DFT results

Crystal  Space group  Case  Theory  Remark  Result
tetragonal MnPt12Cu3  P4/mmm  -  r2SCAN  -  Pt–Cu nearest-neighbor distance 2.73 Å; shortest Pt–Pt bond length 2.73 Å; Mn–Pt nearest-neighbor distance 2.74 Å
monoclinic I2Br  C2  uniaxially strained by +1% along [010]  HSE06+D3  doubtful: it relaxed to a cell whose proportions differ from the given one's by over 8%  theoretical band gap 2.25 eV
rhombohedral CaMnF6  R-3m  -  PBEsol  -  enthalpy of formation -2.92 eV atom⁻¹
monoclinic SrCO3 (strontium carbonate)  P21/m  -  r2SCAN  -  hole effective mass along b 1.5 m₀; hole effective mass mh* at 16° from the (100) normal 1.6 m₀; effective mass of holes at 16° to the c-axis 9.7 m₀
monoclinic CsKGeSe3  C2/m  -  r2SCAN+rVV10 shifted to the HSE06 gap  -  theoretical optical absorption onset relative to Eg 0.30 eV; photon energy at which the direct absorption coefficient reaches 10 μm⁻¹ 3.39 eV; direct contribution to the absorption coefficient at 589 nm 0.00 per μm; maximum theoretical PV efficiency for a 0.5-micrometer-thick absorber (direct absorption only) 6.8 %
Zr2AlN MAX phase  -  -  PBEsol  -  elastic shear modulus 101 GPa; elastic modulus (E) 247 GPa
TaWZn4  F-43m  -  r2SCAN  -  5d-projected local density of states at the Fermi level per eV per tantalum atom 0.46; 5d-projected local density of states at the Fermi level per eV per tungsten atom 0.68; 3d-projected local density of states at the Fermi level per eV per zinc atom 0.016
Ba6MgAu  I4/mmm  -  HSE06  -  volume 51.6 Å³/atom
FePtAl  Cmcm  -  r2SCAN  -  volume 13.7 Å³/atom
rhombohedral Ba2Mg17  R-3m  -  r2SCAN  -  unscreened Drude plasma frequency ħω_p 3.31 eV; lowest unscreened intraband plasma energy over electric-field directions 3.17 eV; lowest plasmon energy 10.00 eV; localised surface plasmon Q factor (−ε1/ε2) for 633 nm light 1.3; absorptance averaged over the solar spectrum in the opaque limit 23 %; light transmittance τv of a 10 nm layer 25 %
Nb5Pd4As4  -  (110) film, about 7 Å thick, with Au for the outermost Pd  r2SCAN  -  density of electronic states g(E) within roughly 0.2 eV on either side of the Fermi level 0.641 states/eV per atom
Ba2AgAs  Fm-3m  -  r2SCAN  -  lowest zone-centre optic mode frequency (negative when imaginary) 69.71 cm⁻¹; lattice thermal conductivity (κxx + κyy + κzz)/3 at 300 K 1.070 W/m-K; average lattice thermal conductivity of the isotopically pure crystal at 300 K 1.072 W/m-K
LiGa3  P42/mnm  -  PBEsol  -  magnetic moment 0.00 μ_B/atom
monoclinic Sr2Y4Cu2Fe2O13  C2/c  -  r2SCAN+U shifted to the HSE06 gap  -  n∞ 2.08; optical permittivity ε_opt 4.31; 589 nm refractive index 2.17; zero-frequency electronic birefringence Δn(0) 0.138; birefringence at a wavelength of 589 nm 0.200; νd 13
hexagonal Sc3PdPt2In3 (10-10)  P-62m  terminated by ScPdIn over In  r2SCAN  -  vacuum work function 4.08 eV
Rb2FeF5  Pnma  at 300 K  r2SCAN+U  -  cubic anharmonicity of the forces at classical thermal amplitudes as a percentage of the harmonic term 25; Γ_4ph as a percentage of Γ_total for heat-carrying phonons 15; coherences' conductivity κC as a percentage of total lattice thermal conductivity 36